When TaWSe4 in P-6m2 is calculated with vdW-DF-cx, the unit-cell volume (Z = 1) is 124.9 Å³.
We ran MACE-MPA-0 (machine-learned potential) on BaPdNiAs2 in I-4m2 and found that its unit-cell volume (10 atoms) is 216.0 Å³.
We ran rev-vdW-DF2 on rhombohedral perovskite PrAlO3 and found that its unit-cell volume (hexagonal axes) is 324.3 Å³, its number of atoms in the cell is 30 and its volume per atom is 10.81 Å³.
We ran GGA-PBEsol on InTlF6 in R-3 and found that its unit-cell volume (hexagonal axes, 24 atoms) is 374.9 Å³ and its volume per atom is 15.62 Å³.
We ran r²SCAN on Sc4MgCu2Ag in R-3m and found that its unit-cell volume (hexagonal axes) is 458.9 Å³ and its number of atoms in the cell is 24.
When ZrTi3Co2Ni2Ge4 in Pm is calculated with SevenNet-l3i5 (machine-learned potential), the unit-cell volume is 172.9 Å³ and the number of formula units Z is 1.
When CdMgZn4Te6 in Cm is calculated with SevenNet-l3i5+D3(BJ) (machine-learned potential), the unit-cell volume is 725.0 Å³ and the number of formula units Z is 2.
We ran PBE+U on CsMn3P5O19 in Cm and found that its unit-cell volume is 783.4 Å³ and its number of atoms in the cell is 56.
We ran HSE on Sc4SbTe4 in C2/m and found that its unit-cell volume (18 atoms) is 498.0 Å³.
When LiInTeI2 in Pmmn is calculated with r²SCAN+rVV10, the unit-cell volume is 325.0 Å³ and the number of formula units Z is 2.
When K2ZrBr5Cl in I4mm is calculated with r²SCAN, the unit-cell volume (18 atoms) is 588.8 Å³.
We ran r²SCAN-L on KLaZr2O6 in C2/m and found that its unit-cell volume is 379.3 Å³, its number of atoms in the cell is 20 and its volume per atom is 18.97 Å³.
We ran r²SCAN on CoNb4S8 in P63/mmc and found that its unit-cell volume (Z = 2) is 464.6 Å³.
When WMoCo3Ru3 in P-6m2 is calculated with PET-OMAD-S (machine-learned potential), the unit-cell volume is 100.9 Å³, the number of formula units Z is 1 and the volume per atom is 12.61 Å³.
When Zr3Cu3O in Fd-3m is calculated with r²SCAN+rVV10, the unit-cell volume (112 atoms) is 1641 Å³.
We ran r²SCAN+rVV10 on Ce2PICl in P3m1 and found that its unit-cell volume is 154.6 Å³ and its number of atoms in the cell is 5.